{"formula": "Fr2HfS3", "sg": "Cmcm", "xc": "r2SCAN+rVV10", "effective mass of electrons [m₀]": 0.80}